DFT results

PBEsol+DMFT gives BaRh2GeAs (I4mm) (+1.5% biaxial strain in the (001) plane) a γ of 6.445 mJ/(mol K²). PBEsol+DMFT gives NiHf3O (Cmcm, orthorhombic) a γ of 9.140 mJ/(mol K²).